DFT (PBE) predicts that cubic Ba<sub>2</sub>Ir in Fm-3m, cubic has a magnetic moment of 0.00 μB/formula unit.

HSE06 hybrid DFT gives CuCo7As16O48 in C2/m (remark: the magnetic order is undecided) a magnetic moment of 2.00 μB/formula unit.